ZrBiYPbO6 (Pc)
functional: HSE06 with spin-orbit coupling
HSE06 band gap including spin-orbit coupling: 2.49 eV
spin splitting at the top of the valence band with the HSE06 hybrid functional: 8 meV
conduction-band-edge spin splitting calculated with HSE06: 249 meV
linear spin-splitting coefficient at the conduction band minimum (HSE06): 1.35 eV Å
proportion of Rashba-type spin texture at the CB edge calculated with HSE06: 100 %
fraction of the CBM spin texture along a single axis (HSE06): 51 %